DFT results

We ran HSE on S in place of Ge at the interface of GaAs on Ge(001) (1.55×10¹⁴ per cm²) and found that its energy relative to the main interface site (in place of Ge, in the interior of Ge) is 0.74 eV and its energy relative to the main interface site (in place of Ge, in the second atomic layer of Ge) is 0.00 eV.